Q: What does DFT-r2SCAN give for BiTa₇ (Pm3̄, #200)?
A: The volume of the conventional unit cell (Z = 1) is 150.6 Å³.

Q: What does optB86b-vdW give for Ga₃Ag₄InSr₂ (P4̄m2, #115)?
A: The unit cell volume (10 atoms) is 225.1 Å³.

Task: estimate the DFT-r2SCAN result for B2AsP (I-42d).
Answer: volume of the conventional unit cell (16 atoms) 202.1 Å³

Task: estimate the r²SCAN+SOC result for YNaSSe (Cmmm).
Answer: unit cell volume (Z = 4) 383.4 Å³ and volume per atom 23.96 Å³